Calculated properties

r2SCAN+U gives monoclinic K4Ni3FeO8 (P2, #3) a unit cell volume of 230.2 Å³ and a number of atoms in the cell of 16.
SevenNet-l3i5 (machine-learned potential) gives cubic AlB3P4 (P-43m, #215) a conventional cell volume of 103.5 Å³ and a number of formula units Z of 1.
r2SCAN+rVV10 predicts that C14H32Gd2O28 (P-1) has a conventional cell volume (Z = 1) of 649.8 Å³.
GGA-PBEsol gives monoclinic AuSn2Sb (C2/m, #12) a unit cell volume (Z = 2) of 201.0 Å³.
GGA-PBEsol gives PdP2 (C2/c) a cell volume V of 196.8 Å³ and a number of atoms in the cell of 12.
DFT-LDA gives monoclinic Sc4PAsBi2 (P2/m, #10) a unit cell volume of 173.0 Å³ and a number of formula units Z of 1.
r2SCAN meta-GGA gives Ba2OTe (P4/nmm) a unit cell volume (Z = 2) of 258.8 Å³.
r2SCAN meta-GGA predicts that YFeIr (P4122) has a conventional cell volume of 208.1 Å³ and a number of atoms in the cell of 12.
r2SCAN meta-GGA predicts that tetragonal TiNiAl2 (I4/mmm, #139) (remark: doubtful) has a unit-cell volume (8 atoms) of 111.5 Å³.
PET-MAD-S 1.6 (machine-learned potential) predicts that tetragonal LaScInN3 (I4mm, #107) has a unit cell volume (Z = 2) of 173.7 Å³.
r2SCAN meta-GGA gives orthorhombic LuBiF6 (Pmc21, #26) a unit cell volume of 205.4 Å³ and a number of atoms in the cell of 16.
PET-OMAD-S+D3(BJ) (machine-learned potential) predicts that triclinic Ag2Zn2AlGaTe6 (P1, #1) has a volume of the conventional unit cell of 339.6 Å³ and a number of formula units Z of 1.
HISS predicts that cubic NiIn2 (Fm-3m, #225) has a volume of the unit cell of 230.5 Å³, a number of atoms in the cell of 12 and a volume per atom of 19.21 Å³.
GGA-PBEsol gives orthorhombic Ti2WGe6 (C222, #21) a unit cell volume of 273.7 Å³ and a number of atoms in the cell of 18.
DFT-LDA gives orthorhombic WMo2NiB3 (Cmcm, #63) a cell volume (28 atoms) of 278.9 Å³ and a volume per atom of 9.960 Å³.
GGA-PBEsol predicts that Cu2CoRhAl7 (C2) has a unit-cell volume (Z = 2) of 301.8 Å³.
OFR2 predicts that tetragonal NpCo2Si2 (I4/mmm, #139) (remark: not the ground state) has a unit cell volume of 142.3 Å³ and a number of atoms in the cell of 10.
GGA-PBEsol gives cubic Mn3Ge (Fm-3m, #225) (remark: doubtful) a volume of the unit cell (16 atoms) of 182.3 Å³.
r2SCAN+rVV10 predicts that trigonal WMo3Te6Se2 (P3m1, #156) has a volume of the unit cell (12 atoms) of 291.8 Å³.
r2SCAN meta-GGA gives cubic CsRb2Rh (Fm-3m, #225) a cell volume V of 598.7 Å³ and a number of atoms in the cell of 16.
r2SCAN meta-GGA predicts that orthorhombic Pt14AuIn (Amm2, #38) has a unit-cell volume (32 atoms) of 501.8 Å³ and a volume per atom of 15.68 Å³.
optB88-vdW gives ZnSnSSe (P2/m) a unit cell volume of 176.6 Å³, a number of formula units Z of 2 and a volume per atom of 22.08 Å³.
GGA-PBEsol gives triclinic Zn4SiGe3N8 (P1, #1) a unit cell volume of 176.9 Å³ and a number of atoms in the cell of 16.
PET-OMat-S (machine-learned potential) predicts that rhombohedral Cd5Sn3Se8 (R-3m, #166) has a cell volume V (hexagonal axes) of 1215 Å³ and a number of formula units Z of 3.